Computed values

formula, symmetry, functional, ordinary refractive index at 589 nm, index of refraction for c-polarized light (589 nm)
cesium monosilicide (CsSi), I41/acd, r2SCAN shifted to the HSE06 gap, 3.39, 3.15